DFT results

* MnFe3Si4 (R3, rhombohedral), gap: HSE06: Meep, on r2SCAN best focus (BF) difference between two pitches on the photomask 6.4 nm, contrast for dense lines and spaces on the mask 97.9 %